Computed values

La4Mg3Ga in P4/mmm / r2SCAN meta-GGA / single-crystal elastic constant C11 47.7 GPa / single-crystal elastic constant C12 36.0 GPa / single-crystal elastic constant C13 31.0 GPa / single-crystal elastic constant C33 44.3 GPa / single-crystal elastic constant C44 34.7 GPa / single-crystal elastic constant C66 35.8 GPa
yttrium gallium selenide Y6GaSe5 in C2/m / r2SCAN meta-GGA / single-crystal elastic constant C11 134 GPa / single-crystal elastic constant C12 39.2 GPa / single-crystal elastic constant C13 54.0 GPa / single-crystal elastic constant C22 133 GPa / single-crystal elastic constant C23 54.3 GPa / single-crystal elastic constant C33 117 GPa
intermetallic Y2Ni2Zn3 in C2/m / r2SCAN meta-GGA / single-crystal elastic constant C11 123 GPa / single-crystal elastic constant C12 77.2 GPa / single-crystal elastic constant C13 63.0 GPa / single-crystal elastic constant C22 150 GPa / single-crystal elastic constant C23 86.3 GPa / single-crystal elastic constant C33 141 GPa
intermetallic Ca3Zn9Al2 in Immm / r2SCAN meta-GGA / single-crystal elastic constant C11 135 GPa / single-crystal elastic constant C12 59.9 GPa / single-crystal elastic constant C13 20.9 GPa / single-crystal elastic constant C22 71.5 GPa / single-crystal elastic constant C23 45.5 GPa / single-crystal elastic constant C33 124 GPa
intermetallic WCrAl2 in P4mm / r2SCAN meta-GGA / single-crystal elastic constant C11 322 GPa / single-crystal elastic constant C12 114 GPa / single-crystal elastic constant C13 134 GPa / single-crystal elastic constant C33 259 GPa / single-crystal elastic constant C44 156 GPa / single-crystal elastic constant C66 134 GPa
intermetallic MgAu2In2 in Pmmn / r2SCAN meta-GGA / single-crystal elastic constant C11 126 GPa / single-crystal elastic constant C12 47.2 GPa / single-crystal elastic constant C13 61.8 GPa / single-crystal elastic constant C22 125 GPa / single-crystal elastic constant C23 72.8 GPa / single-crystal elastic constant C33 110 GPa
vanadium tungsten arsenide VWAs4 in Cm / r2SCAN meta-GGA / single-crystal elastic constant C46 15.1 GPa
intermetallic Pd4Pt2Cu3 in C2/m / r2SCAN meta-GGA / single-crystal elastic constant C46 12.1 GPa
lithium protactinium tungsten oxide Li2PaWO6 in P-1 / r2SCAN meta-GGA / single-crystal elastic constant C44 69.4 GPa / single-crystal elastic constant C55 70.4 GPa / single-crystal elastic constant C66 75.2 GPa / single-crystal elastic constant C14 -19.1 GPa / single-crystal elastic constant C15 -16.6 GPa / single-crystal elastic constant C16 3.8 GPa
V5NiRh6 in Immm / r2SCAN meta-GGA / single-crystal elastic constant C44 138 GPa / single-crystal elastic constant C55 172 GPa / single-crystal elastic constant C66 139 GPa
calcium platinum nitride Ca6Pt2N in P2_1/c / r2SCAN meta-GGA / single-crystal elastic constant C44 29.9 GPa / single-crystal elastic constant C55 20.9 GPa / single-crystal elastic constant C66 24.2 GPa / single-crystal elastic constant C15 -2.2 GPa / single-crystal elastic constant C25 -1.4 GPa / single-crystal elastic constant C35 1.8 GPa
Ge2SiSe4 in P2_1/c / r²SCAN+rVV10 / single-crystal elastic constant C44 15.3 GPa / single-crystal elastic constant C55 20.7 GPa / single-crystal elastic constant C66 10.9 GPa / single-crystal elastic constant C15 0.8 GPa / single-crystal elastic constant C25 -1.1 GPa / single-crystal elastic constant C35 0.3 GPa